Calculated properties

We ran PBEsol on a (11-20)-oriented surface of Cu2AsCl [P3m1, trigonal] (d_slab = 5.0 Å) and found that its surface electron affinity (EA) is 4.64 eV.
We ran r2SCAN with HSE06 band edges on interstitial Cu in KH [Fm-3m] (in the growth that favours it most) and found that its defect formation energy at the valence band maximum (q = +3) is -2.41 eV, its defect formation energy at the valence band maximum (q = +2) is -2.07 eV, its defect formation energy at the valence band maximum (q = +1) is -1.51 eV, its defect formation energy at the valence band maximum (q = 0) is 2.72 eV and its defect formation energy at the valence band maximum (q = -1) is 6.14 eV.
When Zr2KTe6 [Amm2, orthorhombic] is calculated with r2SCAN+rVV10, the DOS(EF) is 0.13 per eV per atom.
When Cd5STe4 [I-4, tetragonal] (+3.38% [001]/[110] shear strain) is calculated with AM05, the E_strain is 2.308 meV per atom and the τ_shear is 0.684 GPa.
When MnFe7(PO4)8 [Pm] is calculated with r2SCAN+U shifted to the HSE06 gap, the refractive index for 589 nm light polarised parallel to the b-axis is 1.87, the n(589 nm) at 15° from the a axis is 1.87 and the refractive index (589 nm, 15° from c) is 1.93.
When Al5MoNbTi [P4/mmm, tetragonal] is calculated with r2SCAN, the D(E) averaged from about 0.2 eV below to about 0.2 eV above EF is 0.544 states/eV per atom.
We ran r2SCAN on TaP2O7 [Pa-3, cubic] and found that its convex hull distance ΔE_hull is 87 meV per atom, its E_coh is 5.94 eV/atom, its D_calc is 4.04 g cm⁻³ and its formation energy with SOC is -2.474 eV/atom.
When SnPb4S3Se2 [I4/mmm, tetragonal] (uniaxial strain ε = +2% along [110]) is calculated with r2SCAN, the atomic volume is 27.9 A^3/atom.
When Hg3Rb5F12 [P-62m, hexagonal] is calculated with r2SCAN, the rigidity modulus is 11.7 GPa, the modulus of elasticity in tension is 31.3 GPa, the Poisson ratio (ν) is 0.34, the D_calc is 5.31 g cm⁻³, the bulk modulus (K) is 32.7 GPa and the Ranganathan–Ostoja-Starzewski anisotropy index is 0.19.
We ran r2SCAN with HSE06 band edges on interstitial H in Be5Te3Se2 [I-4m2] (in the growth that favours it most) and found that its formation energy with the Fermi level at midgap is 1.88 eV.
When RuGd3O7 [Cmcm, orthorhombic] is calculated with r2SCAN, the rigidity modulus is 81.6 GPa, the modulus of elasticity in tension is 207 GPa, the Poisson ratio (ν) is 0.27, the D_calc is 7.90 g cm⁻³, the bulk modulus (K) is 143 GPa and the Ranganathan–Ostoja-Starzewski anisotropy index is 0.30.
When CaLa2Pt4Ge3 [P-4m2] is calculated with r2SCAN, the E_f is -0.99 eV/atom.